First-principles data

r2SCAN+rVV10 gives ScAlSe₃ in Ama2, No. 40 (remark: has imaginary modes; without LO-TO splitting) a highest optical phonon frequency at Γ of 408 cm^-1.
DFT (r2SCAN) predicts that Ba$_{3}$NaSbO$_{6}$ in R$\bar{3}$c, No. 167 (remark: without LO-TO splitting) has a highest optical phonon frequency at Γ of 608 cm^-1.
DFT (LDA) gives BiAlO2S in P4mm (remark: without LO-TO splitting) a highest optical phonon frequency at Γ of 583 cm^-1.
DFT-PBEsol predicts that Y$_{4}$AsP$_{2}$Se in P2/m, No. 10 (remark: without LO-TO splitting) has a highest optical phonon frequency at Γ of 306 cm^-1.
DFT (r2SCAN) predicts that CaYB2O6 in R-3 (remark: without LO-TO splitting) has a highest optical phonon frequency at Γ of 1241 cm^-1.
PET-OMAD-S (machine-learned potential) gives IrLiRb$_{2}$I$_{6}$ in P$\bar{3}$m1, No. 164 (remark: without LO-TO splitting) a highest optical phonon frequency at Γ of 233 cm^-1.
DFT-PBEsol predicts that V$_{2}$W$_{4}$CN$_{5}$ in P3m1, No. 156 (remark: without LO-TO splitting) has a highest optical phonon frequency at Γ of 772 cm^-1.
HSEsol gives RuNb$_{2}$N in P$\bar{6}$m2, No. 187 (remark: without LO-TO splitting) a highest optical phonon frequency at Γ of 552 cm^-1.
SevenNet-0 (machine-learned potential) predicts that Bi$_{2}$In$_{3}$Au$_{2}$ in Fmm2, No. 42 (remark: doubtful: it relaxed to a cell whose proportions differ from the given one's by over 8%; without LO-TO splitting) has a highest optical phonon frequency at Γ of 94 cm^-1.
r2SCAN+U gives KNiPO4·H2O in Pmn21 (remark: without LO-TO splitting) a highest optical phonon frequency at Γ of 3545 cm^-1.
PET-OMat-S+D3(BJ) (machine-learned potential) predicts that AlMgNS in P4/mmm, No. 123 (remark: without LO-TO splitting) has a highest optical phonon frequency at Γ of 520 cm^-1.
PET-MAD-S 1.6 (machine-learned potential) gives HfYSb in P4/nmm, No. 129 (remark: without LO-TO splitting) a highest optical phonon frequency at Γ of 170 cm^-1.
DFT (r2SCAN) predicts that scandium niobate (ScNbO$_{4}$) in I4$_{1}$/a, No. 88 (remark: without LO-TO splitting) has a highest optical phonon frequency at Γ of 792 cm^-1.
DFT (r2SCAN) gives Rb$_{2}$Cu(H$_{2}$P$_{2}$O$_{7}$)$_{2}$·2H$_{2}$O in P$\bar{1}$, No. 2 (remark: without LO-TO splitting) a highest optical phonon frequency at Γ of 3597 cm^-1.
PET-OMat-S (machine-learned potential) gives Zn$_{2}$CdMgTe$_{4}$ in P$\bar{4}$m2, No. 115 (remark: without LO-TO splitting) a highest optical phonon frequency at Γ of 273 cm^-1.
HSEsol predicts that Al$_{3}$InSb$_{4}$ in P$\bar{4}$3m, No. 215 (remark: without LO-TO splitting) has a highest optical phonon frequency at Γ of 333 cm^-1.